Computed values

Within r2SCAN, CaLaAg4 [F-43m] is found to have a conventional cell volume (Z = 4) of 545.5 Å³.

Within r2SCAN+rVV10, C13H11F6N4P [P21/m, monoclinic] is found to have a cell volume V (70 atoms) of 666.4 Å³.

Rb4SnPbAs4 [I222, orthorhombic] was studied in optB88-vdW, where its unit cell volume (Z = 2) equals 763.3 Å³.

Within AM05, SnGe2 [P-3m1, trigonal] is found to have a conventional cell volume of 162.3 Å³ and a number of formula units Z of 2.

Within HSE06, SrCaN2H [P-1] is found to have a unit-cell volume (Z = 2) of 162.0 Å³.

GaInO3 [P63/mmc, hexagonal] was studied in PET-MAD-S 1.6 (machine-learned potential), where its unit cell volume equals 114.9 Å³, its number of atoms in the cell equals 10 and its volume per atom equals 11.49 Å³.

Within PET-OMat-S (machine-learned potential), VTa2C3 [P-3m1, trigonal] is found to have a unit cell volume (Z = 1) of 63.19 Å³ and a volume per atom of 10.53 Å³.

Within PBEsol, Sr5B3O9F [Cm, monoclinic] is found to have a unit cell volume of 525.3 Å³ and a number of atoms in the cell of 36.

Sn3Sb2Te6 [Cmcm, orthorhombic] was studied in r2SCAN+rVV10, where its unit cell volume (44 atoms) equals 1438 Å³.

Ga4AlP4Sb [Imm2] was studied in LDA, where its unit cell volume equals 424.0 Å³ and its number of formula units Z equals 2.

Within SevenNet-l3i5 (machine-learned potential), CdAg2Ge [Fm-3m, cubic] is found to have a conventional cell volume (16 atoms) of 311.9 Å³.

LiAgIn2Se4 [P2/m, monoclinic] was studied in r2SCAN+rVV10, where its unit cell volume equals 175.0 Å³ and its number of atoms in the cell equals 8.

Within PET-MAD-S 1.6 (machine-learned potential), AlVO4 [P2/c, monoclinic] is found to have a cell volume V of 109.4 Å³, a number of formula units Z of 2 and a volume per atom of 9.117 Å³.

Within r2SCAN+rVV10, Bi2RhTe3Cl3 [P31m] is found to have a unit cell volume (9 atoms) of 274.9 Å³ and a volume per atom of 30.55 Å³.

Al7P5As2 [R3m] was studied in r2SCAN, where its unit-cell volume (hexagonal axes, Z = 3) equals 887.9 Å³.

Within optPBE-vdW, Na2PtS2 [Immm, orthorhombic] is found to have a unit cell volume (10 atoms) of 203.1 Å³.